First-principles data

r²SCAN gives monoclinic Fe₇Al₃ in C2/m a shortest Fe–Al distance of 2.49 Å and a nearest-neighbour spacing d(Fe–Fe) of 2.53 Å.
r²SCAN predicts that tetragonal Fe₂NiPt in I4/mmm has a nearest-neighbour spacing d(Fe–Fe) of 2.61 Å and a shortest Ni–Pt distance of 2.61 Å.
r²SCAN predicts that hexagonal Mg₃CuAl₃Ge₂ in P-62m has a shortest Cu–Al distance of 2.56 Å, a shortest Al–Ge distance of 2.60 Å and a shortest Mg–Cu distance of 2.68 Å.
r²SCAN gives tetragonal Hf₂Ag in I4/mmm a shortest Hf–Ag distance of 3.00 Å.
r²SCAN predicts that monoclinic Rb₃Ba₂RhO₆ in C2/m has a shortest Rh–O distance of 2.01 Å, a shortest Ba–O distance of 2.63 Å and a shortest Rb–O distance of 2.75 Å.
r²SCAN gives BiRhIrO6 in P42nm a shortest Ir–O distance of 1.96 Å, a shortest Rh–O distance of 2.01 Å and a shortest Bi–O distance of 2.16 Å.
r²SCAN predicts that monoclinic Ca₃La₂Ir₂ in C2/m has a shortest La–Ir distance of 2.75 Å and a shortest Ca–Ir distance of 3.07 Å.
r²SCAN gives La2Pt2In in Cmmm a shortest Pt–In distance of 2.85 Å and a shortest La–Pt distance of 2.99 Å.